Computed values

Cl$_{6}$K$_{2}$Si in #225 by r2SCAN+rVV10 => volume 24.1 Å³/atom